Simulation summary

| compound | symmetry | functional | result |
|---|---|---|---|
| Ba3SSe2 | P-3m1 | DFT-LDA | volume of the unit cell (6 atoms) 199.1 Å³ |
| YBaCuRuO5 | P4mm | PET-OMat-S (machine-learned potential) | volume of the conventional unit cell 119.6 Å³; number of atoms in the cell 9 |
| AuSn2Sb | R3m | r2SCAN meta-GGA | conventional cell volume (hexagonal axes, 12 atoms) 317.5 Å³ |
| CaMgPd | P-62m | r2SCAN meta-GGA | cell volume (9 atoms) 200.7 Å³; volume per atom 22.30 Å³ |
| LiYI2Br2 | P2/m | rev-vdW-DF2 | cell volume V (6 atoms) 197.9 Å³ |
| PaRu2Al | Fm-3m | r2SCAN meta-GGA | volume of the unit cell (Z = 4) 274.7 Å³ |
| Rb4Li4Te3Se | I4mm | r2SCAN meta-GGA | volume of the unit cell 748.0 Å³; number of formula units Z 2; volume per atom 31.17 Å³ |
| rock-salt hafnium carbide | - | DFT (PBEsol) | cell volume 97.66 Å³; number of atoms in the cell 8 |